Co2RuZrC (P4/mmm) by HSE06 => unit cell volume (Z = 1) 58.64 Å³
Zn6Au8FeMn (I4/mmm) by r2SCAN => conventional cell volume (Z = 2) 503.5 Å³, volume per atom 15.74 Å³
Na2CaO2 (P-3m1) by r2SCAN => unit cell volume (5 atoms) 68.08 Å³
Zn3PtSr2 (R-3m) by r2SCAN => conventional cell volume (hexagonal axes, 18 atoms) 379.1 Å³
AlFeZrHf (F-43m) by PBEsol => unit cell volume (Z = 4) 262.5 Å³
betaII-dilithium manganese silicate by r²SCAN+U => cell volume 167.5 Å³, number of formula units Z 2
sulfur(VI) oxide (P2_1/c) by rVV10 => unit cell volume (16 atoms) 211.4 Å³
ZnCd2Mg3S6 (P3m1) by MACE-MPA-0+D3(BJ) (machine-learned potential) => volume of the unit cell 274.1 Å³, number of atoms in the cell 12
Rb2WAs2 (Ibam) by r2SCAN => volume of the conventional unit cell (20 atoms) 662.4 Å³
Cd3Mg2S5 (I-4m2) by HSE06 => unit cell volume 486.4 Å³, number of atoms in the cell 20, volume per atom 24.32 Å³
BaGeP2 (I-42d) by HSE06+D3 => unit cell volume (Z = 4) 390.4 Å³
Zr3P2S3 (P-62m) by PET-OMat-S (machine-learned potential) => cell volume 160.5 Å³, number of atoms in the cell 8
PbGe3Sn2S2Se4 (Amm2) by SevenNet-0 (machine-learned potential) => unit cell volume 623.9 Å³, number of atoms in the cell 24, volume per atom 26.00 Å³
Cu3Mn3AsSb2 (P3m1) by SevenNet-0 (machine-learned potential) => volume of the unit cell 163.4 Å³, number of formula units Z 1
CdAuNi2 (P4/mmm) by HSE12s => unit cell volume 57.06 Å³, number of formula units Z 1
MnYO4 (I4_1/amd) by PBE => volume of the conventional unit cell (Z = 4) 320.9 Å³
TiYGe (P4/nmm) by HSE06 => cell volume (Z = 2) 125.4 Å³
R8 germanium (R-3) by SevenNet-l3i5 (machine-learned potential) (remark: doubtful) => unit cell volume (hexagonal axes, 24 atoms) 527.9 Å³, volume per atom 22.00 Å³
Mo6W (Fmmm) by r²SCAN+rVV10 => unit-cell volume (Z = 4) 438.4 Å³, volume per atom 15.66 Å³
Ni2WTi3 (P4/mmm) by r2SCAN => unit cell volume 85.62 Å³, number of formula units Z 1
RhEu2SbO7 (Imma) by r2SCAN => unit cell volume 558.8 Å³, number of atoms in the cell 44
Mn2CsGeCl8 (P-3) by r²SCAN+U+rVV10 => volume of the unit cell (Z = 1) 317.2 Å³, volume per atom 26.43 Å³
GaMn5 (Cmmm) by MACE-MPA-0 (machine-learned potential) (remark: doubtful: it relaxed to a cell whose proportions differ from the given one's by over 8%) => volume of the unit cell (12 atoms) 142.0 Å³
RbKCs2S2 (P-4m2) by PBEsol => unit-cell volume 236.9 Å³, number of formula units Z 1
Ti4CN (Cmmm) by PBE => volume of the conventional unit cell (Z = 2) 153.6 Å³
Fe3Pd (Fm-3m) by r2SCAN => unit-cell volume (16 atoms) 206.1 Å³
GdBiSe3 (Pnma) by r²SCAN+rVV10 => volume of the unit cell 557.6 Å³, number of atoms in the cell 20, volume per atom 27.88 Å³
SnSrLi2Se4 (I-42m) by HSEsol => volume of the unit cell 395.8 Å³, number of atoms in the cell 16
CaC2O4N4H6 (P2_1/c) by r²SCAN+rVV10 => cell volume 642.6 Å³, number of atoms in the cell 68, volume per atom 9.450 Å³
CsRbAg4I6 (Amm2) by PET-OMAD-S (machine-learned potential) => unit cell volume 913.8 Å³, number of atoms in the cell 24
K2CP2 (C2/m) by MACE-MPA-0 (machine-learned potential) => unit cell volume (10 atoms) 278.9 Å³
full-Heusler AlVFe2 by r2SCAN => volume of the conventional unit cell 181.0 Å³, number of atoms in the cell 16, volume per atom 11.31 Å³